| Crystal | Space group | Method | Result |
|---|---|---|---|
| Al₃V₄Ti₂N₃ | No. 15 | r²SCAN | unit-cell volume (Z = 4) 578.4 Å³; volume per atom 12.05 Å³ |
| NiPt₂Ta | No. 59 | r²SCAN | unit-cell volume 115.8 Å³; number of atoms in the cell 8 |
| YSbV₂O₈ | No. 3 | DFT-LDA | unit-cell volume (Z = 1) 165.5 Å³; volume per atom 13.79 Å³ |
| ZrTi5AlAs2 | Amm2 | PET-OMAD-S (machine-learned potential) | unit-cell volume 301.7 Å³; number of atoms in the cell 18 |
| AuCs₂As | No. 63 | r²SCAN | unit-cell volume 591.8 Å³; number of formula units Z 4 |
| GaAuLi₂ | No. 216 | PBEsol+D3(BJ) | unit-cell volume 223.1 Å³; number of atoms in the cell 16; volume per atom 13.94 Å³ |
| RhCu2Al | P4mm | optB88-vdW | unit-cell volume 51.80 Å³; number of atoms in the cell 4 |
| potassium sulfocyanide | No. 62 | r²SCAN | unit-cell volume 411.7 Å³; number of atoms in the cell 16 |
| Lu₄NO₃ | No. 221 | vdW-DF-C09 | unit-cell volume (8 atoms) 101.7 Å³; volume per atom 12.71 Å³ |
| MoTaNb₂ | No. 225 | PET-OMat-S (machine-learned potential) | unit-cell volume (16 atoms) 280.9 Å³ |
| Al₄BNSb₄ | No. 160 | HSE | unit-cell volume (hexagonal axes) 683.6 Å³; number of formula units Z 3; volume per atom 22.79 Å³ |
| Pt₃RhY₂Si₄ | No. 115 | r²SCAN | unit-cell volume 168.6 Å³; number of atoms in the cell 10 |
| Pd₂PtIrGe₄ | No. 6 | HSE | unit-cell volume 126.6 Å³; number of atoms in the cell 8; volume per atom 15.83 Å³ |
| CdZn3Se4 | P-43m | r2SCANh | unit-cell volume 193.0 Å³; number of formula units Z 1 |
| CuAgTa | No. 129 | optB88-vdW | unit-cell volume (Z = 2) 96.52 Å³ |
| TcYB₂ | No. 62 | r²SCAN | unit-cell volume (16 atoms) 202.2 Å³; volume per atom 12.64 Å³ |